According to r2SCAN meta-GGA, Co1 Cr1 P3 Pd1 Sr1 (space group Pnma) has a formation energy of -0.61 eV per atom.

According to r2SCAN meta-GGA, Y2SnC (space group R-3m) has a total DOS at the Fermi energy calculated with SOC of 0.27 per eV per atom.

According to r2SCAN meta-GGA, Co3 Ga2 Nb2 (space group R3m) has an elastic stiffness constant C11 of 320 GPa, an elastic stiffness constant C12 of 132 GPa, an elastic stiffness constant C13 of 115 GPa, an elastic stiffness constant C33 of 323 GPa, an elastic stiffness constant C44 of 93.3 GPa and an elastic stiffness constant C14 of -10.4 GPa.

In the lab, Mn1 O4 W1 (P2/c) shows a Néel temperature of 13.2 K (paramagnetic to incommensurate collinear AF3) and a Curie-Weiss temperature of -72.6 K (DC susceptibility Curie-Weiss fit). According to r2SCAN+U, Mn1 O4 W1 (space group P2₁/c) has a T_N of 27 K, a mean-field critical temperature of 35 K, a θ_CW of 19 K, a bandwidth of spin-wave excitations of 5.8 meV, a maximum magnon velocity of 1.0 km/s and a spin-wave velocity along the slowest direction of 0.48 km/s.

At the r2SCAN meta-GGA level, ThMg2 (space group Fd-3m) shows a mean atoms-in-molecules (AIM) basin volume for Th of 41.4 Å^3 and a mean atoms-in-molecules (AIM) basin volume for Mg of 15.1 Å^3.

According to r2SCAN+rVV10, Sr(111) bonded to Ta₂C(0001) has an interfacial work of separation of 2.13 J m⁻², an adhesion energy W_ad (capped at twice the metal's surface energy) of 0.86 J m⁻², a contact angle of 0 degrees and an interface spacing of 3.03 angstrom.

According to GW (G0W0 from r2SCAN), In4 N1 P3 (space group P4̄m2) has a calculated band gap of 0.47 eV.

According to r2SCAN's bands fitted to HSE06's (with spin-orbit coupling), Mg1 S2 Zn1 (space group Pna2₁) (temperature: 600, bands: hse06, carriers: holes, doping: 19) has a SOC-included HSE06 gap of the input bands of 4.05 eV.

According to r2SCAN meta-GGA, Ag3 Ge1 Sc2 Se6 (space group C2/m) has an unscreened intraband plasma energy of 1.85 eV, a smallest principal value of unscreened ħω_p of 1.60 eV, a lowest plasmon frequency of 16.51 eV, a fraction of incident sunlight absorbed by an opaque specimen of 67 %, a visible light transmittance of a 10 nm film of 48 % and a hyperbolic spectral bandwidth Δ(ħω) of 0.00 eV.

According to r2SCAN meta-GGA, Ba1 La1 Pd2 Sn4 (space group Amm2) has a mean atoms-in-molecules (AIM) basin volume for Ba of 27.0 Å^3, a mean atoms-in-molecules (AIM) basin volume for La of 25.4 Å^3, a mean atoms-in-molecules (AIM) basin volume for Pd of 23.5 Å^3 and a mean atoms-in-molecules (AIM) basin volume for Sn of 28.5 Å^3.

At the r2SCAN meta-GGA level, Al1 Rh3 Ti2 (space group P3̄m1) shows a wavelength at the reflectance minimum of 490 nm and a reflectance at the dip of 44 %.

According to HSEsol+SOC, F6 Ge1 Sr1 (space group R3̄) has a m_e* of 0.61 mₑ.